r2SCAN meta-GGA run on CaV2B6 (space group Immm) finished: imaginary dielectric function ε_2 (interband only) at 0.5 eV = 49, imaginary dielectric function ε_2 (interband only) at 0.75 eV = 33, imaginary dielectric function ε_2 (interband only) at 1 eV = 27, imaginary dielectric function ε_2 (interband only) at 1.25 eV = 27, imaginary dielectric function ε_2 (interband only) at 1.5 eV = 22, imaginary dielectric function ε_2 (interband only) at 2 eV = 16
r2SCAN meta-GGA run on CaAgAuGa2 (space group Imm2) finished: imaginary dielectric function ε_2 (interband only) at 0.5 eV = 35, imaginary dielectric function ε_2 (interband only) at 0.75 eV = 39, imaginary dielectric function ε_2 (interband only) at 1 eV = 24, imaginary dielectric function ε_2 (interband only) at 1.25 eV = 16, imaginary dielectric function ε_2 (interband only) at 1.5 eV = 18, imaginary dielectric function ε_2 (interband only) at 2 eV = 20
r2SCAN meta-GGA run on Ba3Ga2SnGe (space group Imm2, #44) finished: imaginary dielectric function ε_2 (interband only) at 0.5 eV = 4.8, imaginary dielectric function ε_2 (interband only) at 0.75 eV = 8.8, imaginary dielectric function ε_2 (interband only) at 1 eV = 13, imaginary dielectric function ε_2 (interband only) at 1.25 eV = 13, imaginary dielectric function ε_2 (interband only) at 1.5 eV = 13, imaginary dielectric function ε_2 (interband only) at 2 eV = 15
r2SCAN meta-GGA run on Mg2Pd9Zn (space group P4/mmm) finished: imaginary dielectric function ε_2 (interband only) at 0.5 eV = 94, imaginary dielectric function ε_2 (interband only) at 0.75 eV = 54, imaginary dielectric function ε_2 (interband only) at 1 eV = 24, imaginary dielectric function ε_2 (interband only) at 1.25 eV = 17, imaginary dielectric function ε_2 (interband only) at 1.5 eV = 17, imaginary dielectric function ε_2 (interband only) at 2 eV = 17
r2SCAN meta-GGA run on ScTiCu4Ga2 (space group P4/mmm, #123) finished: imaginary dielectric function ε_2 (interband only) at 3 eV = 14, imaginary dielectric function ε_2 (interband only) at 5 eV = 12
r2SCAN meta-GGA run on V2NiPd (space group P4/mmm) finished: imaginary dielectric function ε_2 (interband only) at 3 eV = 22, imaginary dielectric function ε_2 (interband only) at 5 eV = 9.6
r2SCAN meta-GGA run on AcMgTlH (space group P4/nmm, #129) finished: imaginary dielectric function ε_2 (interband only) at 0.5 eV = 30, imaginary dielectric function ε_2 (interband only) at 0.75 eV = 23, imaginary dielectric function ε_2 (interband only) at 1 eV = 18, imaginary dielectric function ε_2 (interband only) at 1.25 eV = 8.5, imaginary dielectric function ε_2 (interband only) at 1.5 eV = 15, imaginary dielectric function ε_2 (interband only) at 2 eV = 19
r2SCAN meta-GGA run on Y6C3Cl5 (space group C2/m) finished: imaginary dielectric function ε_2 (interband only) at 0.5 eV = 2.0, imaginary dielectric function ε_2 (interband only) at 0.75 eV = 0.62, imaginary dielectric function ε_2 (interband only) at 1 eV = 0.44, imaginary dielectric function ε_2 (interband only) at 1.25 eV = 0.15, imaginary dielectric function ε_2 (interband only) at 1.5 eV = 1.5, imaginary dielectric function ε_2 (interband only) at 2 eV = 4.6
r2SCAN meta-GGA run on PdAuBi2 (space group P-3m1, #164) finished: imaginary dielectric function ε_2 (interband only) at 3 eV = 11, imaginary dielectric function ε_2 (interband only) at 5 eV = 5.8
r2SCAN+rVV10 run on Ba2Ga (space group I4/mmm, #139) finished: imaginary dielectric function ε_2 (interband only) at 3 eV = 5.2, imaginary dielectric function ε_2 (interband only) at 5 eV = 2.6
r2SCAN meta-GGA run on LaRhIrSnP (space group P4/nmm, #129) finished: imaginary dielectric function ε_2 (interband only) at 0.5 eV = 25, imaginary dielectric function ε_2 (interband only) at 0.75 eV = 21, imaginary dielectric function ε_2 (interband only) at 1 eV = 25, imaginary dielectric function ε_2 (interband only) at 1.25 eV = 26, imaginary dielectric function ε_2 (interband only) at 1.5 eV = 19, imaginary dielectric function ε_2 (interband only) at 2 eV = 19
r2SCAN meta-GGA run on PdCu3Al4 (space group P4/mmm, #123) finished: imaginary dielectric function ε_2 (interband only) at 3 eV = 13, imaginary dielectric function ε_2 (interband only) at 5 eV = 5.5